{"formula": "PtBr3", "sg": "R-3", "xc": "r2SCAN+rVV10", "elastic stiffness C15 [GPa]": 3.0}
{"formula": "NiPdPt2O6", "sg": "Cmmm", "xc": "r2SCAN+U", "elastic stiffness C11 [GPa]": 359, "elastic stiffness C12 [GPa]": 154, "elastic stiffness C13 [GPa]": 123, "elastic stiffness C22 [GPa]": 368, "elastic stiffness C23 [GPa]": 155, "elastic stiffness C33 [GPa]": 373}